Formula & Space group & Theory & Result \\
\hline
HfPtSn & F-43m & DFT-r2SCAN & density ρ 12.80 g cm⁻³; decomposition energy ΔE$_d$ (compound minus competing phases) -231 meV per atom; cohesive energy per atom 6.19 eV per atom \\
La3Os2O10 & C2/m & DFT-PBE & density ρ 7.89 g cm⁻³; decomposition energy ΔE$_d$ (compound minus competing phases) -33 meV per atom; cohesive energy per atom 6.37 eV per atom; density of states at the Fermi energy 0.15 per eV per atom \\